Q: What does r²SCAN give for SrAl2(P2O7)2 [P-1] (at 300 K)?
A: The cubic-to-harmonic force ratio in percent at classical thermal displacements is 12, the four-phonon scattering as a percentage of all scattering of heat-carrying phonons is 8 and the coherence contribution to lattice thermal conductivity in percent is 10.

Task: estimate the HSE result for Ba2CaZn2As2F4 [I4/mmm, no. 139].
Answer: calculated band gap 1.29 eV

Q: What does r²SCAN+rVV10 give for La4PtAsTe2 [P2/m, no. 10]?
A: The partial DOS of La 5d states at E_F per eV and La atom is 1.09, the partial DOS of La 4f states at E_F per eV and La atom is 0.091, the partial DOS of Pt 5d states at E_F per eV and Pt atom is 0.14, the partial DOS of As 4s states at E_F per eV and As atom is 0.003, the partial DOS of As 4p states at E_F per eV and As atom is 0.092 and the partial DOS of Te 5s states at E_F per eV and Te atom is 0.012.

Task: estimate the r²SCAN result for Sc4RhPd2Au [R-3m, no. 166].
Answer: 3d orbital population per Sc atom (occupied states) 1.8, scandium 3d band centre (filled states only, Fermi level at zero) -2.44 eV, 4d orbital population per Rh atom (occupied states) 8.4, rhodium 4d band centre (filled states only, Fermi level at zero) -2.74 eV, 4d orbital population per Pd atom (occupied states) 9.3 and palladium 4d band centre (filled states only, Fermi level at zero) -3.63 eV

Task: estimate the r²SCAN+D4 result for a two-dimensional (2D) nanosheet of InGaS2 [P63mc, no. 186] (3L).
Answer: cleavage energy 0.24 J m-2

Q: What does r²SCAN+rVV10 give for La3CSb [P63/mmc]?
A: The absorptive part of the interband relative permittivity at 0.5 eV is 34, the absorptive part of the interband relative permittivity at 0.75 eV is 30, the absorptive part of the interband relative permittivity at 1 eV is 22, the absorptive part of the interband relative permittivity at 1.25 eV is 15, the absorptive part of the interband relative permittivity at 1.5 eV is 9.6 and the absorptive part of the interband relative permittivity at 2 eV is 10.

Q: What does r²SCAN give for CuTiTaS4 [Imma, no. 74]?
A: The calculated fundamental gap including spin–orbit effects is 0.00 eV.

Q: What does r²SCAN+rVV10 give for CuGaTeSe [Cc, no. 9] (T = 300 K)?
A: The frequency at 50% cumulative lattice thermal conductivity is 35 cm^-1 and the frequency at 90% cumulative lattice thermal conductivity is 76 cm^-1.

Q: What does r²SCAN+rVV10 give for W3MoSe6S2 [P3m1, no. 156] (T = 300 K)?
A: The median speed of heat-carrying phonons along the highest-κ direction is 2.3 km/s and the median lifetime of heat-carrying phonons along the direction of highest thermal conductivity is 58 ps.

Task: estimate the PBEsol+DMFT result for CrIr3 [Pm-3m, no. 221].
Answer: largest screened d-shell local moment in the paramagnetic phase 1.128 μ_B, largest instantaneous d-shell magnetic moment 2.316 μ_B and mass enhancement m*/m 1.830

Task: estimate the r²SCAN+rVV10 result for ZnBe3Se4 [P3m1, no. 156].
Answer: B_0 76 GPa

Task: estimate the r²SCAN+rVV10 result for Rb5CuAs2 [P63/mmc, no. 194] (remark: without LO-TO splitting).
Answer: maximum zone-center phonon frequency (no LO-TO splitting) 279 cm^-1